Simulation summary

* Ge$_{4}$Te$_{3}$Se (R3m), electron transport: r²SCAN + spin-orbit coupling (remark: The undoped crystal's own electrons and holes change the coefficient by 10 μV/K or more up to 10¹⁸ per cm³ at 300 K, up to 10¹⁹ at 600 K and up to 10²⁰ at 900 K, and the second set's often at heavier doping and lower temperature too. Those values, of which some even have their sign reversed, hang on the gap, and on giving electrons and holes the same relaxation time. r2SCAN usually makes a gap too narrow. HSE06 gives these bands a gap of 0.42 eV) Seebeck coefficient at 600 K (doping 1e+18 per cm³) 86 μV/K, Seebeck coefficient at 600 K (doping 1e+19 per cm³) -188 μV/K, Seebeck coefficient at 600 K (doping 1e+20 per cm³) -126 μV/K, Seebeck coefficient at 600 K (doping 1e+21 per cm³) -92 μV/K
* MoTe$_{2}$ (P-6m2), holes: r²SCAN + spin-orbit coupling (remark: The undoped crystal's own electrons and holes change the coefficient by 10 μV/K or more up to 10¹⁹ per cm³ at 900 K, and the second set's often at heavier doping and lower temperature too. Those values hang on the gap, and on giving electrons and holes the same relaxation time. r2SCAN usually makes a gap too narrow. HSE06 gives these bands a gap of 1.25 eV) Seebeck coefficient at 600 K (doping 1e+18 per cm³) 616 μV/K, Seebeck coefficient at 600 K (doping 1e+19 per cm³) 420 μV/K, Seebeck coefficient at 600 K (doping 1e+20 per cm³) 231 μV/K, Seebeck coefficient at 600 K (doping 1e+21 per cm³) 108 μV/K
* Ge(SO$_{3}$)$_{2}$ (P2$_{1}$/c), electron transport: r²SCAN + spin-orbit coupling Seebeck coefficient at 600 K (doping 1e+18 per cm³) -528 μV/K, Seebeck coefficient at 600 K (doping 1e+19 per cm³) -331 μV/K, Seebeck coefficient at 600 K (doping 1e+20 per cm³) -150 μV/K
* Mg2InTaO6 (R3), electrons: r²SCAN + spin-orbit coupling Seebeck coefficient at 600 K (doping 1e+18 per cm³) -707 μV/K, Seebeck coefficient at 600 K (doping 1e+19 per cm³) -508 μV/K, Seebeck coefficient at 600 K (doping 1e+20 per cm³) -312 μV/K, Seebeck coefficient at 600 K (doping 1e+21 per cm³) -134 μV/K
* Ca$_{2}$SeS (P4/nmm), holes: r²SCAN + spin-orbit coupling Seebeck coefficient at 600 K (doping 1e+18 per cm³) 577 μV/K, Seebeck coefficient at 600 K (doping 1e+19 per cm³) 380 μV/K, Seebeck coefficient at 600 K (doping 1e+20 per cm³) 198 μV/K, Seebeck coefficient at 600 K (doping 1e+21 per cm³) 68 μV/K
* In$_{4}$SiS$_{4}$ (Cc), holes: r²SCAN + spin-orbit coupling (remark: The undoped crystal's own electrons and holes change the coefficient by 10 μV/K or more up to 10¹⁸ per cm³ at 900 K, and the second set's often at heavier doping and lower temperature too. Those values hang on the gap, and on giving electrons and holes the same relaxation time. r2SCAN usually makes a gap too narrow. HSE06 gives these bands a gap of 1.18 eV) Seebeck coefficient at 600 K (doping 1e+18 per cm³) 627 μV/K, Seebeck coefficient at 600 K (doping 1e+19 per cm³) 429 μV/K, Seebeck coefficient at 600 K (doping 1e+20 per cm³) 234 μV/K, Seebeck coefficient at 600 K (doping 1e+21 per cm³) 70 μV/K
* KYP$_{2}$O$_{7}$ (Cmcm), electron transport: r²SCAN + spin-orbit coupling Seebeck coefficient at 600 K (doping 1e+18 per cm³) -500 μV/K, Seebeck coefficient at 600 K (doping 1e+19 per cm³) -304 μV/K, Seebeck coefficient at 600 K (doping 1e+20 per cm³) -130 μV/K
* Si(PO$_{4}$)(OH) (C2/c), holes: HSE06 + spin-orbit coupling Seebeck coefficient at 600 K (doping 1e+18 per cm³) 753 μV/K, Seebeck coefficient at 600 K (doping 1e+19 per cm³) 555 μV/K, Seebeck coefficient at 600 K (doping 1e+20 per cm³) 358 μV/K, Seebeck coefficient at 600 K (doping 1e+21 per cm³) 172 μV/K
* Cs2TeI6 (Fm-3m), holes: r²SCAN + spin-orbit coupling (remark: The undoped crystal's own electrons and holes change the coefficient by 10 μV/K or more up to 10¹⁸ per cm³ at 900 K, and the second set's often at heavier doping and lower temperature too. Those values hang on the gap, and on giving electrons and holes the same relaxation time. r2SCAN usually makes a gap too narrow. HSE06 gives these bands a gap of 1.58 eV) Seebeck coefficient at 600 K (doping 1e+18 per cm³) 729 μV/K, Seebeck coefficient at 600 K (doping 1e+19 per cm³) 530 μV/K, Seebeck coefficient at 600 K (doping 1e+20 per cm³) 333 μV/K, Seebeck coefficient at 600 K (doping 1e+21 per cm³) 137 μV/K
* BaGa2O3S (Imm2), electrons: r²SCAN + spin-orbit coupling Seebeck coefficient at 600 K (doping 1e+18 per cm³) -454 μV/K, Seebeck coefficient at 600 K (doping 1e+19 per cm³) -260 μV/K, Seebeck coefficient at 600 K (doping 1e+20 per cm³) -98 μV/K
* sphalerite ZnTe, holes: r²SCAN + spin-orbit coupling Seebeck coefficient at 600 K (doping 1e+18 per cm³) 547 μV/K, Seebeck coefficient at 600 K (doping 1e+19 per cm³) 351 μV/K, Seebeck coefficient at 600 K (doping 1e+20 per cm³) 169 μV/K, Seebeck coefficient at 600 K (doping 1e+21 per cm³) 59 μV/K
* LiSr$_{2}$Ge$_{3}$ (Fmmm), holes: HSE06 + spin-orbit coupling Seebeck coefficient at 600 K (doping 1e+18 per cm³) -13 μV/K, Seebeck coefficient at 600 K (doping 1e+19 per cm³) -13 μV/K, Seebeck coefficient at 600 K (doping 1e+20 per cm³) -11 μV/K, Seebeck coefficient at 600 K (doping 1e+21 per cm³) 7 μV/K
* MgZn2F6 (P42/mnm), holes: HSE06 + spin-orbit coupling Seebeck coefficient at 600 K (doping 1e+18 per cm³) 828 μV/K, Seebeck coefficient at 600 K (doping 1e+19 per cm³) 630 μV/K, Seebeck coefficient at 600 K (doping 1e+20 per cm³) 431 μV/K, Seebeck coefficient at 600 K (doping 1e+21 per cm³) 233 μV/K
* δ-GeS$_{2}$ (I4$_{1}$/acd), holes: r²SCAN + spin-orbit coupling Seebeck coefficient at 600 K (doping 1e+18 per cm³) 726 μV/K, Seebeck coefficient at 600 K (doping 1e+19 per cm³) 527 μV/K, Seebeck coefficient at 600 K (doping 1e+20 per cm³) 328 μV/K, Seebeck coefficient at 600 K (doping 1e+21 per cm³) 124 μV/K
* La$_{4}$N$_{2}$S$_{3}$ (C2/m), electron transport: r²SCAN + spin-orbit coupling Seebeck coefficient at 600 K (doping 1e+18 per cm³) -633 μV/K, Seebeck coefficient at 600 K (doping 1e+19 per cm³) -435 μV/K, Seebeck coefficient at 600 K (doping 1e+20 per cm³) -238 μV/K, Seebeck coefficient at 600 K (doping 1e+21 per cm³) -58 μV/K
* WO$_{2}$F$_{2}$ (Cmcm), holes: HSE06 + spin-orbit coupling Seebeck coefficient at 600 K (doping 1e+18 per cm³) 716 μV/K, Seebeck coefficient at 600 K (doping 1e+19 per cm³) 517 μV/K, Seebeck coefficient at 600 K (doping 1e+20 per cm³) 319 μV/K, Seebeck coefficient at 600 K (doping 1e+21 per cm³) 125 μV/K
* ZnIn$_{2}$SnP$_{4}$ (I-42m), electron transport: r²SCAN + spin-orbit coupling Seebeck coefficient at 600 K (doping 1e+18 per cm³) -299 μV/K, Seebeck coefficient at 600 K (doping 1e+19 per cm³) -145 μV/K, Seebeck coefficient at 600 K (doping 1e+20 per cm³) -101 μV/K
* β-AgVO$_{3}$ (Cm), electron transport: r²SCAN + spin-orbit coupling Seebeck coefficient at 600 K (doping 1e+18 per cm³) -783 μV/K, Seebeck coefficient at 600 K (doping 1e+19 per cm³) -585 μV/K, Seebeck coefficient at 600 K (doping 1e+20 per cm³) -387 μV/K, Seebeck coefficient at 600 K (doping 1e+21 per cm³) -195 μV/K
* beta-Sn$_{2}$P$_{2}$O$_{7}$ (P-1), electron transport: r²SCAN + spin-orbit coupling Seebeck coefficient at 600 K (doping 1e+18 per cm³) -569 μV/K, Seebeck coefficient at 600 K (doping 1e+19 per cm³) -371 μV/K, Seebeck coefficient at 600 K (doping 1e+20 per cm³) -182 μV/K, Seebeck coefficient at 600 K (doping 1e+21 per cm³) -19 μV/K
* MgGaAlSe4 (I-4), holes: r²SCAN + spin-orbit coupling Seebeck coefficient at 600 K (doping 1e+18 per cm³) 697 μV/K, Seebeck coefficient at 600 K (doping 1e+19 per cm³) 500 μV/K, Seebeck coefficient at 600 K (doping 1e+20 per cm³) 307 μV/K, Seebeck coefficient at 600 K (doping 1e+21 per cm³) 139 μV/K
* Al$_{2}$BiSb (I-42d), electron transport: HSE06 + spin-orbit coupling Seebeck coefficient at 600 K (doping 1e+18 per cm³) -429 μV/K, Seebeck coefficient at 600 K (doping 1e+19 per cm³) -288 μV/K, Seebeck coefficient at 600 K (doping 1e+20 per cm³) -183 μV/K, Seebeck coefficient at 600 K (doping 1e+21 per cm³) -78 μV/K
* BaHCl (P4/nmm), holes: r²SCAN + spin-orbit coupling Seebeck coefficient at 600 K (doping 1e+18 per cm³) 750 μV/K, Seebeck coefficient at 600 K (doping 1e+19 per cm³) 552 μV/K, Seebeck coefficient at 600 K (doping 1e+20 per cm³) 354 μV/K, Seebeck coefficient at 600 K (doping 1e+21 per cm³) 166 μV/K
* ScGaO$_{3}$ (P6$_{3}$cm), electron transport: r²SCAN + spin-orbit coupling Seebeck coefficient at 600 K (doping 1e+18 per cm³) -478 μV/K, Seebeck coefficient at 600 K (doping 1e+19 per cm³) -283 μV/K, Seebeck coefficient at 600 K (doping 1e+20 per cm³) -117 μV/K
* beta-Ge$_{3}$N$_{4}$ (P6$_{3}$/m), electron transport: HSE06 + spin-orbit coupling Seebeck coefficient at 600 K (doping 1e+18 per cm³) -416 μV/K, Seebeck coefficient at 600 K (doping 1e+19 per cm³) -225 μV/K, Seebeck coefficient at 600 K (doping 1e+20 per cm³) -77 μV/K
* SrZrV$_{2}$O$_{8}$ (P-3m1), electron transport: HSE06 + spin-orbit coupling Seebeck coefficient at 600 K (doping 1e+18 per cm³) -691 μV/K, Seebeck coefficient at 600 K (doping 1e+19 per cm³) -493 μV/K, Seebeck coefficient at 600 K (doping 1e+20 per cm³) -299 μV/K, Seebeck coefficient at 600 K (doping 1e+21 per cm³) -129 μV/K
* Bi2InS4F (C2/m), holes: r²SCAN + spin-orbit coupling Seebeck coefficient at 600 K (doping 1e+18 per cm³) 756 μV/K, Seebeck coefficient at 600 K (doping 1e+19 per cm³) 558 μV/K, Seebeck coefficient at 600 K (doping 1e+20 per cm³) 361 μV/K, Seebeck coefficient at 600 K (doping 1e+21 per cm³) 175 μV/K
* Na2TiOS2 (P21/c), electrons: r²SCAN + spin-orbit coupling (remark: The electrons are so heavy that they may hop rather than move in bands, which the calculation assumes) Seebeck coefficient at 600 K (doping 1e+18 per cm³) -825 μV/K, Seebeck coefficient at 600 K (doping 1e+19 per cm³) -626 μV/K, Seebeck coefficient at 600 K (doping 1e+20 per cm³) -428 μV/K, Seebeck coefficient at 600 K (doping 1e+21 per cm³) -229 μV/K
* BaMg3Sn2 (C2/m), holes: r²SCAN + spin-orbit coupling (remark: The undoped crystal's own electrons and holes change the coefficient by 10 μV/K or more up to 10²¹ per cm³ at 300 K, up to 10²¹ at 600 K and up to 10²¹ at 900 K, and the second set's often at heavier doping and lower temperature too. Those values hang on the overlap, and on giving electrons and holes the same relaxation time. r2SCAN can close a real gap. HSE06 gives these bands no gap) Seebeck coefficient at 600 K (doping 1e+18 per cm³) 17 μV/K, Seebeck coefficient at 600 K (doping 1e+19 per cm³) 17 μV/K, Seebeck coefficient at 600 K (doping 1e+20 per cm³) 18 μV/K, Seebeck coefficient at 600 K (doping 1e+21 per cm³) 22 μV/K
* La$_{2}$AgP$_{2}$O (C2/m), electron transport: HSE06 + spin-orbit coupling Seebeck coefficient at 600 K (doping 1e+18 per cm³) -481 μV/K, Seebeck coefficient at 600 K (doping 1e+19 per cm³) -354 μV/K, Seebeck coefficient at 600 K (doping 1e+20 per cm³) -170 μV/K, Seebeck coefficient at 600 K (doping 1e+21 per cm³) -46 μV/K
* Sc2GeTe4 (C2/m), holes: r²SCAN + spin-orbit coupling (remark: The undoped crystal's own electrons and holes change the coefficient by 10 μV/K or more up to 10¹⁹ per cm³ at 600 K and up to 10²⁰ at 900 K, and the second set's often at heavier doping and lower temperature too. Those values, of which some even have their sign reversed, hang on the gap, and on giving electrons and holes the same relaxation time. r2SCAN usually makes a gap too narrow. HSE06 gives these bands a gap of 0.66 eV) Seebeck coefficient at 600 K (doping 1e+18 per cm³) -17 μV/K, Seebeck coefficient at 600 K (doping 1e+19 per cm³) 316 μV/K, Seebeck coefficient at 600 K (doping 1e+20 per cm³) 201 μV/K, Seebeck coefficient at 600 K (doping 1e+21 per cm³) 79 μV/K
* LaRh$_{3}$Si$_{2}$ (P6/mmm), electron transport: r²SCAN + spin-orbit coupling (remark: The undoped crystal's own electrons and holes change the coefficient by 10 μV/K or more up to 10²¹ per cm³ at 300 K, up to 10²¹ at 600 K and up to 10²¹ at 900 K, and the second set's often at heavier doping and lower temperature too. Those values, of which some even have their sign reversed, hang on the overlap, and on giving electrons and holes the same relaxation time) Seebeck coefficient at 600 K (doping 1e+18 per cm³) 0 μV/K, Seebeck coefficient at 600 K (doping 1e+19 per cm³) 0 μV/K, Seebeck coefficient at 600 K (doping 1e+20 per cm³) 0 μV/K, Seebeck coefficient at 600 K (doping 1e+21 per cm³) -3 μV/K
* KScO$_{2}$ (R-3m), electron transport: HSE06 + spin-orbit coupling Seebeck coefficient at 600 K (doping 1e+18 per cm³) -654 μV/K, Seebeck coefficient at 600 K (doping 1e+19 per cm³) -456 μV/K, Seebeck coefficient at 600 K (doping 1e+20 per cm³) -262 μV/K, Seebeck coefficient at 600 K (doping 1e+21 per cm³) -98 μV/K